Computed values

| compound | symmetry | case | functional | result |
|---|---|---|---|---|
| Ba-Y-Ru compound BaY$_3$Ru | Pmma | 99Ru Mössbauer spectrum | r²SCAN | Ru Mössbauer isomer shift with respect to ruthenium metal 0.16 mm/s |
| LaRuPO | P4/nmm | 99Ru Mössbauer spectrum | r²SCAN | Ru Mössbauer isomer shift with respect to ruthenium metal -0.38 mm/s; electric quadrupole interaction parameter eQV_zz for ruthenium 0.40 mm/s; V$_{zz}$(Ru) 5.12 ×10²¹ V/m²; EFG asymmetry parameter η at the Ru site 0.00 |